Within r²SCAN+rVV10, C$_8$H$_{16}$Au$_2$N$_8$Ni (C2/m) is found to have a magnetic moment of 2.00 μB per formula unit.
Within r²SCAN+U+rVV10, NiGeTeO$_6$ (P4$_2$nm) is found to have a magnetic moment of 0.00 μB per formula unit.
Within r²SCAN+U, Pb$_8$Ti$_8$O$_{23}$ (Pm) is found to have a magnetic moment of 0.00 μB per formula unit.
KNi(SO$_4$)F (Pna2$_1$) was studied in r²SCAN+U, where its magnetic moment equals 0.00 μB per formula unit.
LiInGe$_2$Se$_4$ (C2/m) was studied in r²SCAN+rVV10, where its magnetic moment equals 0.00 μB per formula unit.
LaFeCo$_2$ (C2/m) was studied in HSE12 (remark: another spin order may be lower), where its magnetic moment equals 5.91 μB per formula unit.
Within r²SCAN, Ba$_2$La$_3$As$_4$ (P$\bar{3}$m1) is found to have a magnetic moment of 0.00 μB per formula unit.
CdGeAs$_2$ (Pmc2$_1$) was studied in r²SCAN, where its magnetic moment equals 0.00 μB per formula unit.
LuIrSi (Pnma) was studied in r²SCAN, where its magnetic moment equals 0.00 μB per formula unit.
SrCa4Si2 (Pnma) was studied in r²SCAN, where its magnetic moment equals 0.00 μB per formula unit.
WHfMoReSe8 (Pmm2) was studied in r²SCAN+rVV10, where its magnetic moment equals 0.39 μB per formula unit.
Within BLYP, LaIrSbO6 (P-31c) (remark: another spin order may be lower) is found to have a magnetic moment of 1.00 μB per formula unit.
BeF2 (P4122) was studied in r²SCAN, where its magnetic moment equals 0.00 μB per formula unit.
NdNiO3 (Pnma) was studied in r²SCAN (remark: 4f moments left out), where its magnetic moment equals 1.0 μB per formula unit.
Within r²SCAN, Ho$_2$NiSb$_2$ (P$\bar{4}$m2) (remark: 4f moments left out) is found to have a magnetic moment of 0.00 μB per formula unit.
NaCaP (P4/nmm) was studied in GGA-PBE, where its magnetic moment equals 0.00 μB per formula unit.
GdNi2 (Fd-3m) was studied in r²SCAN, where its magnetic moment equals 7.06 μB per formula unit.
Within r²SCAN, In2Si (P-3m1) is found to have a magnetic moment of 0.00 μB per formula unit.
Within r²SCAN, Co$_2$P (Pnma) is found to have a magnetic moment of 0.00 μB per formula unit.
Within GGA-PBEsol, Mn$_2$FeCo (Immm) (remark: another spin order may be lower) is found to have a magnetic moment of 6.42 μB per formula unit.
CrAu$_5$ (C2/m) was studied in LDA (remark: not the ground state), where its magnetic moment equals 4.09 μB per formula unit.
K$_{15}$Sc$_7$Ir$_8$O$_{30}$ (Cm) was studied in HSE, where its magnetic moment equals 0.00 μB per formula unit.
Within r²SCAN, Ru$_3$Se$_8$ (R$\bar{3}$) is found to have a magnetic moment of 0.00 μB per formula unit.
PbHfSe$_3$ (P2$_1$/m) was studied in r²SCAN+rVV10, where its magnetic moment equals 0.00 μB per formula unit.
Sc$_2$Mg$_2$Pd (I4/mmm) was studied in r²SCAN, where its magnetic moment equals 0.00 μB per formula unit.
Fe$_5$Ga (P$\bar{3}$m1) was studied in GGA-PBEsol (remark: another spin order may be lower), where its magnetic moment equals 10.74 μB per formula unit.
Within r²SCAN, Cs2MgSi4 (F-43m) is found to have a magnetic moment of 0.00 μB per formula unit.
Within optB86b-vdW, CuC2N3 (Cmcm) is found to have a magnetic moment of 0.00 μB per formula unit.
Within r²SCAN+U, Mg$_2$VO$_3$ (Immm) is found to have a magnetic moment of 0.00 μB per formula unit.
Within r²SCAN, celestine (SrSO4) (Pnma) is found to have a magnetic moment of 0.00 μB per formula unit.
Within r²SCAN, Ti$_5$WC$_6$ (C2/m) is found to have a magnetic moment of 0.00 μB per formula unit.
Within r²SCAN+rVV10, ScAlNb$_2$Te$_6$ (Imm2) is found to have a magnetic moment of 0.00 μB per formula unit.